Calculated properties

1. zinc-blende GeSi in F-43m: Meep, on r2SCAN with the gap of HSE06 wire grid's extinction ratio at 365 nm 41.2 dB, wire grid's transmittance at 365 nm 44 %